When BaCaMnTe3 (Pnma) (temp. 300 K) is calculated with r²SCAN+rVV10, the frequency at which the normalised accumulated lattice thermal conductivity reaches 50% is 31 cm⁻¹ and the frequency at which the normalised accumulated lattice thermal conductivity reaches 90% is 80 cm⁻¹.

When Tm2Cu(SO4)2(TeO3)2 (P-1) (temp. 300 K) is calculated with r²SCAN, the frequency at which the normalised accumulated lattice thermal conductivity reaches 50% is 46 cm⁻¹ and the frequency at which the normalised accumulated lattice thermal conductivity reaches 90% is 219 cm⁻¹.

When MgCN2 (I-42d) (at 300 K) is calculated with r²SCAN, the frequency at which the normalised accumulated lattice thermal conductivity reaches 50% is 72 cm⁻¹.

When ordered Sc0.25Al0.75N (Cm) (temp. 600 K) is calculated with r²SCAN, the frequency at which the normalised accumulated lattice thermal conductivity reaches 50% is 152 cm⁻¹ and the frequency at which the normalised accumulated lattice thermal conductivity reaches 90% is 378 cm⁻¹.

We ran r²SCAN on double perovskite Ba2ErSbO6 (temp. 600 K) and found that its frequency at which the normalised accumulated lattice thermal conductivity reaches 50% is 81 cm⁻¹ and its frequency at which the normalised accumulated lattice thermal conductivity reaches 90% is 212 cm⁻¹.

When DyTaO4 (C2/c) (at 300 K) is calculated with r²SCAN, the frequency at which the normalised accumulated lattice thermal conductivity reaches 50% is 66 cm⁻¹ and the frequency at which the normalised accumulated lattice thermal conductivity reaches 90% is 281 cm⁻¹.

We ran r²SCAN on BaTi4O9 (Pmmn) (temp. 300 K) and found that its frequency at which the normalised accumulated lattice thermal conductivity reaches 50% is 141 cm⁻¹ and its frequency at which the normalised accumulated lattice thermal conductivity reaches 90% is 380 cm⁻¹.